Calculations on Zr4CS5 (space group #12) with r2SCAN yield an imaginary dielectric function ε_2 (interband only) at 0.5 eV of 4.4, an imaginary dielectric function ε_2 (interband only) at 0.75 eV of 1.0, an imaginary dielectric function ε_2 (interband only) at 1 eV of 0.60, an imaginary dielectric function ε_2 (interband only) at 1.25 eV of 0.89, an imaginary dielectric function ε_2 (interband only) at 1.5 eV of 1.5 and an imaginary dielectric function ε_2 (interband only) at 2 eV of 14.

Calculations on Ag4SnSiS2Te4 (space group #8) (+1.2% axial strain in the [010] direction) with r2SCAN-L yield a calculated smallest valence-to-conduction band gap at the same k-point of 0.543 eV.

With LDA, we obtain for CrZn (space group P4/nmm) (spins parallel) an atomic volume of 12.1 Å^3/atom.

With r2SCAN+rVV10, we obtain for La3RuTe (space group #62) a plasma energy ħω_p of 1.91 eV, a r.m.s. Fermi speed of 2.30 ×10⁵ m/s, an electrical resistivity times electron MFP of 32.6 ×10⁻¹⁶ Ω m², a smallest principal plasma frequency of 1.49 eV, a maximum Drude plasma frequency of 2.48 eV and a best-axis ρλ of 19.5 ×10⁻¹⁶ Ω m².

Calculations on mobile holes (h⁺) in Bi2TiO5 (space group #62) with r2SCAN with spin–orbit coupling yield a (PF/τ)_max (300 K) of 13 ×10¹⁰ W/(m K² s), a (PF/τ)_max (600 K) of 28 ×10¹⁰ W/(m K² s) and a (PF/τ)_max (900 K) of 40 ×10¹⁰ W/(m K² s).

Calculations on LaAg2Zn (space group Cmcm) with r2SCAN yield a spectral extent of optical hyperbolicity of 0.00 eV and an average interband ε₂ between 800 and 2500 nm of 41.

With MACE-MPA-0 (machine-learned potential), we obtain for La2Ni4P3 (space group I-4m2) (remark: without LO-TO splitting) a highest phonon wavenumber at q = 0 (without LO–TO splitting) of 348 cm-1.

With PBEsol, we obtain for In2S2Se (space group #109) a formation enthalpy of -0.51 eV atom⁻¹.

With r2SCAN shifted to the HSE06 gap, we obtain for RbAu(IO3)4 (space group #5) a photon energy hν at the 1 per micron onset of direct absorption of 3.76 eV, a calculated absorption onset energy minus bandgap of 0.02 eV, a photon energy hν at the 10 per micron onset of direct absorption of 3.92 eV, a coefficient of direct absorption for 589 nm light of 0.00 per μm and a limiting efficiency of a 0.5-micrometre-thick solar cell based on the direct absorption spectrum of 0.4 %.

With PBEsol, we obtain for Cd6SSe2Te3 (space group #25) a calculated energy gap of 0.41 eV.

With r2SCAN+rVV10 shifted to the HSE06 gap, we obtain for C8H3BrS3 (space group #14) a photon energy hν at the 1 per micron onset of direct absorption of 3.68 eV, a calculated absorption onset energy minus bandgap of 0.00 eV, a photon energy hν at the 10 per micron onset of direct absorption of 3.79 eV, a coefficient of direct absorption for 589 nm light of 0.00 per μm and a limiting efficiency of a 0.5-micrometre-thick solar cell based on the direct absorption spectrum of 0.6 %.

With r2SCAN with HSE06 band edges, we obtain for interstitial Y in YSeF (space group P21/m) (in the growth that favours it most) an E_f(q = +3, E_F = E_VBM) of -1.93 eV, an E_f(q = +2, E_F = E_VBM) of -0.62 eV, an E_f(q = +1, E_F = E_VBM) of 1.46 eV, an E_f(q = 0, E_F = E_VBM) of 4.05 eV, an E_f(q = -1, E_F = E_VBM) of 7.06 eV and an E_f(q = -2, E_F = E_VBM) of 10.11 eV.

With an optimally tuned hybrid (PBE-based, with a spin-orbit correction), we obtain for MgCdSi2P4 (space group #82) a calculated difference between the minimum direct gap and the fundamental gap with the optimally tuned hybrid functional of 0.00 eV.

Calculations on RbY3F10 (111) (space group #225) (outermost layer 3 F, subsurface 3 F and RbY3, from the bulk band edges) with r2SCAN yield a surface IP of 8.81 eV.

With PET-OMAD-S (machine-learned potential), we obtain for BaGeS2 (space group #6) a lowest zone-centre optic mode frequency (negative when imaginary) of 85.73 cm-1.

With r2SCAN, we obtain for VPd2 (space group #71) a largest atom-resolved magnetic moment of 1.57 μ_B, a saturation magnetisation μ_0M_s of 0.00 T, a modulus of the electron spin polarization P(E_F) of 0.00 % and an energy of the lowest non-ferromagnetic order relative to the ferromagnetic state of -121 meV per magnetic atom.

With r2SCAN, we obtain for TiTa3C2As2 (space group #156) a C11 of 369 GPa, a C12 of 117 GPa, a C13 of 154 GPa, a C33 of 391 GPa, a C44 of 183 GPa and a C14 of 3.2 GPa.

With r2SCAN, we obtain for CaYAu3 (space group #63) an unscreened free-carrier plasma energy ħω_p of 4.18 eV, a lowest of the three principal unscreened plasma energies of 3.74 eV, a lowest plasmon energy of 11.37 eV, a −Re(ε)/Im(ε) at a wavelength of 633 nm of 0.63, a fraction of incident sunlight absorbed by an opaque specimen of 38 % and a luminous transmittance of a 10 nm thick film of 42 %.

Calculations on interstitial Se in Y2MgSe4 (space group Fd-3m) (in the growth that favours it most) with r2SCAN+rVV10 with HSE06 band edges yield an E_f(q = +2, E_F = E_VBM) of 0.78 eV, an E_f(q = +1, E_F = E_VBM) of 0.84 eV, an E_f(q = 0, E_F = E_VBM) of 1.31 eV and an E_f(q = -2, E_F = E_VBM) of 5.92 eV.

Calculations on Y3As2Te (space group #164) with r2SCAN+rVV10 yield an imaginary dielectric function ε_2 (interband only) at 0.5 eV of 0.71, an imaginary dielectric function ε_2 (interband only) at 0.75 eV of 18, an imaginary dielectric function ε_2 (interband only) at 1 eV of 11, an imaginary dielectric function ε_2 (interband only) at 1.25 eV of 4.3, an imaginary dielectric function ε_2 (interband only) at 1.5 eV of 2.8 and an imaginary dielectric function ε_2 (interband only) at 2 eV of 4.3.

Calculations on the neutral S vacancy in TlAgPbAs2S5 (space group #2) (S-rich conditions) with r2SCAN yield a defect formation energy of 1.27 eV.

Calculations on Sr3Ag9Al2 (space group #71) with r2SCAN yield a density of states at the Fermi energy of 0.40 per eV per atom.

With r2SCAN, we obtain for BaW6N9 (space group #189) a net magnetization of 0.00 μB per atom.

With rVV10, we obtain for MgSn2GeO4 (space group #107) (remark: doubtful: the cell is unstable against strain in DFT) a second-order elastic constant C11 of 176.1 GPa, a second-order elastic constant C12 of -1.62 GPa, a second-order elastic constant C13 of 10.68 GPa, a second-order elastic constant C33 of 28.29 GPa and a second-order elastic constant C44 of -3.10 GPa.